Simulation summary

[r2SCAN+rVV10] lithium barium telluride (Li2BaTe2) (I4/mmm): volume of the unit cell = 282.0 Å³, number of formula units Z = 2, volume per atom = 28.20 Å³
[r2SCAN+rVV10] lithium gallium iodide (LiGaI3) (P2_1/m): volume of the unit cell = 672.0 Å³, number of formula units Z = 4